Calculated properties

Within r2SCAN meta-GGA, Sr4MgGa2 (R-3m) is found to have a density of states at the Fermi level of 0.68 per eV per atom.
MoRhCu (Imm2) was studied in r2SCAN meta-GGA, where its absorption cross section per particle volume (C_abs/V) for a small sphere immersed in water, 400 to 700 nm equals 8.6 μm²/μm³ and its absorption cross section per particle volume (C_abs/V) for a small sphere immersed in water, 700 to 1350 nm equals 3.9 μm²/μm³.
Within HSE06 hybrid DFT, Bi4CdSe7 (P-3m1) is found to have a calculated smallest direct gap of 0.89 eV.
NaTa0.25Nb0.75O3/SrZr0.25Ti0.75O3 on NaTa0.25Nb0.75O3(001) was studied in a dielectric-dependent hybrid+SOC (remark: this method failed a lab check: barrier for electrons), where its conduction band lineup (SrZr0.25Ti0.75O3 measured from NaTa0.25Nb0.75O3) equals 0.338 eV.
Within r2SCAN+rVV10, Cs3AcU2Te6 (C2/m) is found to have a volume of 42.8 Å^3/atom.
Within r2SCAN+rVV10, K2S3(010) [Cmc2_1] on top of SrO(100) [Fm-3m] is found to have a work of separation of 0.448 J/m^2, a minimum distance across the interface d_min of 2.69 Å and a potential step due to the interface dipole of -0.414 eV.
Within r2SCAN+rVV10, the (130) surface plane of AgZnInTe3 (C222_1) is found to have a surface formation energy of 0.40 J/m^2.
Y2Pd3Ag2 (C2/m) was studied in r2SCAN meta-GGA, where its resistivity × MFP, worst axis equals 24.0 ×10⁻¹⁶ Ω m².
VW3O8 (Imm2) was studied in r2SCAN meta-GGA (remark: doubtful: the cells may differ in a second way, such as a distortion that only some of them made, so their differences needn't come from the stated change), where its ΔE vs. Immm order equals 6.247 meV atom⁻¹.
Within PET-OMat-S (machine-learned potential), Mg3Zr2Ru (P4/mmm) is found to have a frequency of the lowest Γ-point optical mode (negative values denote imaginary frequencies) of 50.19 cm⁻¹.
V2MoPd (P4/mmm) was studied in r2SCAN meta-GGA (remark: without LO-TO splitting), where its ω_max(Γ) equals 280 cm⁻¹.
ScNiZn5 (P4/mmm) was studied in r2SCAN meta-GGA, where its enthalpy of formation equals -0.24 eV atom⁻¹.
ScBeB (P6_3/mmc) was studied in r2SCAN meta-GGA, where its volume equals 11.6 Å^3/atom.
Within vdW-DF2, MgHg3S2Te2 (R3m) (remark: without LO-TO splitting) is found to have an ω_max(Γ) of 242 cm⁻¹.
The (10-10) surface plane of MgScCu2 (P6_3/mmc) (film 7.6 angstroms in thickness) was studied in PET-OMat-S (machine-learned potential), where its surface formation energy equals 1.47 J/m^2.
Within r2SCAN meta-GGA, Sc2Au3 (I4/mmm) is found to have a CIELAB lightness of 72, an a* value of 1, a b* coordinate in CIELAB colour space of -1 and a C* of 1.
InGa5Sb6 (P-4m2) was studied in r2SCAN meta-GGA, where its theoretical density equals 5.537 g/cm^3, its ⟨dNN⟩ equals 2.675 Å, its cell length a equals 4.386 Å, its lattice constant c equals 18.61 Å and its mean Sb-site bond distance (CN = 4) equals 2.687 Å.
anticotunnite Li2O (-0.5% uniaxial strain parallel to [010]) was studied in r2SCAN+D4, where its total energy per atom referenced to zero strain equals 0.099 meV atom⁻¹ and its uniaxial stress σ (positive in tension) equals -0.849 GPa.
Within HSE06 hybrid DFT, TiW2Al6 (C222) (at 6 GPa) is found to have a calculated energy gap of 0.00 eV.
Within r2SCAN meta-GGA, Rh6ZnGa5 (Cmmm) is found to have a number of 4p electrons per gallium atom in filled states of 2.1 and a mean energy of the filled gallium 4p states measured from the Fermi level of -4.76 eV.
In(SeO3)Cl (Pbca) was studied in r2SCAN+rVV10, where its electric field gradient Vzz at In equals -6.50 ×10²¹ V/m², its ηQ(In) equals 0.98, its magnitude of the In quadrupole coupling constant equals 121 MHz, its position of the highest-frequency peak in the indium NQR spectrum equals 18.5 MHz, its electric field gradient Vzz at Se equals -37.6 ×10²¹ V/m² and its ηQ(Se) equals 0.13.
Within HSE06 hybrid DFT, YSiGe (P2/c) (superlattice with a 2 + 2 repeat) is found to have an enthalpy of formation of -0.55 eV atom⁻¹.
Co2Al9 (P2_1/c) (at T = 600 K) was studied in r2SCAN meta-GGA (remark: metallic, and in good metals electrons carry most of the heat; by r2SCAN, their part is 26 W/(m K) at 300 K; the lattice part leaves out scattering by electrons, so may be too high), where its phonon thermal conductivity equals 2.3 W m⁻¹ K⁻¹, its lattice thermal conductivity κl in the absence of isotopic disorder equals 2.3 W m⁻¹ K⁻¹, its κL at 100 nm grain size equals 2.0 W m⁻¹ K⁻¹, its lattice thermal diffusivity (D_lat) equals 0.85 mm²/s, its volumetric heat capacity at constant volume equals 2.72 MJ/(m³ K) and its heat-capacity-weighted relative anharmonic linewidth (% of phonon frequency) equals 3.7.
HgZn3S4 (Pmn2_1) was studied in r2SCAN meta-GGA, where its conduction-band effective mass equals 0.19 m₀.
Within r2SCAN+rVV10, HfS3 (P2_1/m) is found to have a number of 5d electrons per hafnium atom in filled states of 2.7, a number of 3p electrons per sulfur atom in filled states of 4.4 and a mean energy of the filled sulfur 3p states measured from the valence band edge of -2.91 eV.
Within r2SCAN+rVV10, Ag2SnCl4 (I4_1/amd) is found to have an electric field gradient Vzz at Ag of -4.47 ×10²¹ V/m², a ηQ(Ag) of 0.99, an electric field gradient Vzz at Sn of 9.33 ×10²¹ V/m², a ηQ(Sn) of 0.00, an electric field gradient Vzz at Cl of 2.92 ×10²¹ V/m² and a ηQ(Cl) of 0.94.
Within r2SCAN meta-GGA, Ca2NiAl3 (R-3m) is found to have an Im ε_inter at ħω = 0.5 eV of 56, an Im ε_inter at ħω = 0.75 eV of 33, an Im ε_inter at ħω = 1 eV of 38, an Im ε_inter at ħω = 1.25 eV of 25, an Im ε_inter at ħω = 1.5 eV of 22 and an Im ε_inter at ħω = 2 eV of 17.
Within vdW-DF-cx, AgCl4 (C2/m) (remark: doubtful: it relaxed to a cell whose proportions differ from the given one's by over 8%) is found to have an enthalpy of formation of -0.48 eV atom⁻¹.
Hf2Zr3Ti5Zn10 (I4mm) was studied in r2SCAN+rVV10, where its volume equals 16.5 Å^3/atom.
Within GFN1-xTB (tight binding), InAl3PAs3 (Pmm2) (-1.6% uniaxial strain along [001]) is found to have a volume of 22.7 Å^3/atom.
Within r2SCAN meta-GGA, AlB2 (P6/mmm) is found to have a percentage of solar radiation absorbed by an opaque slab of 23 %, a hyperbolic window width of 0.17 eV and an absorptive part ε2 of the interband dielectric function averaged from 800 to 2500 nm of 1.9.
Within rev-vdW-DF2, CdZnS2 (R3m) is found to have a volume of 22.5 Å^3/atom.